Crystal, Symmetry, Method, Result
Ga₂Al₂GeO₈, Cm, DFT-PBEsol, unit-cell volume 271.6 Å³; number of atoms in the cell 26; volume per atom 10.45 Å³
CoCuAl, F-43m, SevenNet-l3i5 (machine-learned potential), unit-cell volume (Z = 4) 170.3 Å³; volume per atom 14.19 Å³
A-type Sc₂O₃, -, DFT-PBE, unit-cell volume 56.26 Å³; number of atoms in the cell 5
Al₂SeS, P-3m1, DFT (LDA), unit-cell volume 178.9 Å³; number of formula units Z 2